monoclinic Zr3CTe3 (P2_1/m, no. 11) was studied in r2SCAN, where its mean imaginary part of the interband dielectric function from 800 to 2500 nm equals 15.